compound & symmetry & method & remark & result \\
\hline
Cu3Ta7O19 & P63/m & r²SCAN+rVV10 & - & total spin moment 0.00 μB per formula unit \\
Sc6Bi5Te & P-62m & r²SCAN & - & total magnetic moment 0.00 μB per formula unit \\
Sc2Ni3Si6 & Cmmm & GGA-PBE & - & total magnetic moment per formula unit 0.00 μB \\
Y4Fe4B3C & I4mm & r²SCAN+rVV10 & another spin order may be lower & magnetic moment per formula unit 6.16 μB \\
Li2TaIr4Al & P4/mmm & GGA-PBEsol & - & net moment 0.00 μB/formula unit \\
La3Fe2C6 & P21/m & r²SCAN & - & magnetic moment 3.18 μB/formula unit \\
Co4Ni & P21/m & r²SCAN & - & M_tot 7.78 μB per formula unit \\
MnCo3 & Fm-3m & r²SCAN & - & magnetic moment 9.10 μB per formula unit \\
Pd7Ag2 & P-31m & r²SCAN+rVV10 & the magnetic order is undecided & total spin moment 1.30 μB/formula unit \\
MnCu & P4/mmm & LAK & - & total magnetic moment per formula unit 0.00 μB \\
FeAl & Imma & revTPSS & - & magnetic moment 0.00 μB/formula unit \\
Pu2InGe & P4/mmm & WC & not the ground state & net moment per formula unit 0.00 μB \\
Cs2Cu2MgZnTe4 & C222 & HSEsol & - & total magnetic moment 0.00 μB/formula unit \\
vanadium(II) bromide & P-3m1 & r²SCAN+D3(BJ) & other calculations of this phase find no net moment & magnetic moment 3.0 μB/formula unit \\
Fe3CoZr2O8 & C2/c & r²SCAN & another spin order may be lower & magnetic moment 1.01 μB/formula unit \\
HgBeTe2 & P-4m2 & r²SCAN+rVV10 & - & total spin moment per formula unit 0.00 μB \\
ThPdAs & P63/mmc & r²SCAN & - & net magnetic moment 0.32 μB/formula unit \\
V2MnPd9 & P4/mmm & HSE & other calculations of this phase find no net moment & total spin moment 8.55 μB/formula unit \\
OsAs6O12 & R-3 & rev-vdW-DF2 & another spin order may be lower & net moment 1.99 μB/formula unit \\
Be2PH & Pm & r²SCAN+rVV10 & - & total spin moment 0.00 μB per formula unit \\
ThNiAg & P-62m & r²SCAN & - & M_tot 0.00 μB per formula unit \\
H2Mn2O3 & P-3m1 & HSE & not the ground state & total magnetic moment 10.00 μB per formula unit \\
KNaPb2O3 & P213 & r²SCAN & - & total spin moment 0.00 μB/formula unit \\
FeTa2N3 & P63/mmc & r²SCAN & - & total spin moment 0.00 μB/formula unit \\
ScZr5Be2B10 & P2/m & r²SCAN & - & net magnetic moment 0.00 μB/formula unit \\
LaYFe2Si2 & P4mm & r²SCAN & - & magnetic moment 0.00 μB/formula unit \\
boron phosphide & P42/mnm & r²SCAN+rVV10 & - & M_tot 0.00 μB per formula unit \\
LiLuCr2O6 & Pmn21 & r²SCAN & another spin order may be lower & net magnetic moment 4.0 μB/formula unit \\
CdI2-type titanium dichloride & P-3m1 & vdW-DF3-opt2 & - & magnetic moment 0.00 μB/formula unit \\
Cu2SiO4 & I41/amd & PBE+D3 & other calculations of this phase find no net moment & net moment 1.95 μB/formula unit \\
CoThCl & R-3m & r²SCAN+rVV10 & - & total magnetic moment 0.00 μB per formula unit \\
P2S3 & Pnn2 & r²SCAN+rVV10 & - & net moment per formula unit 0.00 μB \\